Calculated properties

Formula; Symmetry; Functional; Remark; Result
BiTa8V7O40; Cm, No. 8; r2SCANh; -; total spin moment 0.00 μB/formula unit
LaFeTi2O6; I-42m; r2SCAN; another spin order may be lower; net moment 2.99 μB per formula unit
Y2FeCuC; P4/mmm, No. 123; r2SCAN; -; total magnetic moment 0.00 μB per formula unit
Ca12Si3O16(OH)4; P21212, No. 18; r2SCAN; -; magnetic moment per formula unit 0.00 μB
Y2CoSiGe; C2/m, No. 12; PBE; -; magnetic moment 0.01 μB per formula unit
CrCoIr2; Cmcm, No. 63; r2SCAN; -; total spin moment 0.4 μB per formula unit
Eu3Pd4As4; Pmmm; r2SCAN; -; total spin moment 0.00 μB/formula unit
K2GeSe3; P-1, No. 2; r2SCAN+rVV10; -; magnetic moment 0.00 μB/formula unit
LiHf2ReO8; P2/c, No. 13; r2SCANh; -; total spin moment 0.00 μB per formula unit
Fe2CrCSn; P4/mmm, No. 123; PBEsol; another spin order may be lower; magnetic moment 2.88 μB per formula unit
TlCrGe2Cl8; P-3, No. 147; r2SCAN+U+rVV10; -; net magnetic moment 3.0 μB/formula unit
MoMn3AlAs4; Cm, No. 8; r2SCAN+rVV10; the magnetic order is undecided; net magnetic moment 0.00 μB per formula unit
Hf2Fe3Co; P63/mmc, No. 194; r2SCAN; -; total magnetic moment per formula unit 7.3 μB
Cs2TiS3; Cmcm, No. 63; r2SCAN; -; total magnetic moment 0.00 μB per formula unit
CdBi4; P21/c, No. 14; r2SCAN; -; magnetic moment 0.00 μB/formula unit
Na3RuF7; Cm, No. 8; TASK; another spin order may be lower; magnetic moment per formula unit 2.00 μB
BaRhBiO6; P312, No. 149; sX-LDA; another spin order may be lower; net moment 2.00 μB/formula unit
WRuCoNi; Pmmm, No. 47; HSE06; other calculations of this phase find no net moment; magnetic moment 1.76 μB/formula unit
Fe6Ir2RhAu3; C2/m; PBEsol; another spin order may be lower; magnetic moment per formula unit 19.03 μB
ZrCo2Ga3; P6/mmm, No. 191; r2SCAN; -; magnetic moment 0.00 μB/formula unit
Li7Pb2; P-3m1, No. 164; r2SCAN; -; net magnetic moment 0.00 μB per formula unit
B3 BeTe; -; r2SCAN; -; net moment per formula unit 0.00 μB
LiAlTiO4; Imma; r2SCAN; -; total spin moment 0.00 μB per formula unit
MnB; I41/amd, No. 141; HSE06; -; magnetic moment 2.74 μB per formula unit
WCo7; Pmm2, No. 25; PBE; another spin order may be lower; magnetic moment 8.67 μB/formula unit
Ti2Ni5Pt; I4/mmm, No. 139; PBE; -; total spin moment 0.00 μB/formula unit
Mn3FeTe4; I-42m; r2SCAN+rVV10; the magnetic order is undecided; magnetic moment 1.00 μB/formula unit
Li2Ti3Pd2AuIn3; I-4m2; r2SCAN; -; total spin moment per formula unit 0.00 μB
AlB2-type LuB2; -; PBE; -; magnetic moment per formula unit 0.00 μB
InPF6; R-3; r2SCAN; -; total spin moment 0.00 μB/formula unit
Y3Co2Ga3; Cmcm; r2SCAN; -; net magnetic moment 0.00 μB/formula unit
L10 CoPt; P4/mmm, No. 123; PBEsol; -; magnetic moment 2.20 μB per formula unit